Computed values

## layered LiCoO2 (R-3m), at 300 K
r2SCAN+U results
median speed (heat carriers along the worst direction): 3.4 km/s
median lifetime (heat carriers along the worst direction): 13 ps

## PtN2 (Pa-3), N vacancy (V_N)
r2SCAN with HSE06 band edges results
remark: further charges may be stable
zero phonon line (hole capture at charge -1): 1.35 eV
relaxation energy (hole capture at charge -1): 0.05 eV
emission peak if radiative (hole capture at charge -1): 1.29 eV
emission width at 300 K (hole capture at charge -1): 0.12 eV

## SrSmCuTe3 (Cmcm)
r2SCAN+rVV10 results
distance to the next valence band: 0.00 eV

## RbNdMo2O8 (Pbcn), Mo-on-Nd antisite (Mo_Nd)
r2SCAN with HSE06 band edges results
remark: 4f levels left out
transition level above valence band (0/-1): 4.86 eV
transition level below conduction band (0/-1): 0.28 eV

## AgCuGa2Se4 (I-4)
HSE06+SOC results
undoped conductivity over relaxation time (a, 900 K): 0.0018 ×10¹⁸ per Ω m s
undoped conductivity over relaxation time (c, 900 K): 0.0019 ×10¹⁸ per Ω m s

## Rh3Au2Bi8 (Cmmm)
r2SCAN+rVV10 results
electrons per atom (filled shells, Bi 6p): 3.1
band centre from the Fermi level (filled shells, Bi 6p): -3.40 eV

## La3RuSi (Pm-3m)
AM05 results
density of states within about 0.2 eV of the Fermi level: 0.567 states/eV per atom

## LaY2Cu4Ga2 (C2/m)
r²SCAN results
resistivity times mean free path along worst axis: 20.3 ×10⁻¹⁶ Ω m²